First-principles data

Mg5Pt6In [Immm] | r2SCAN | unit cell volume (Z = 2): 379.0 Å³ | volume per atom: 15.79 Å³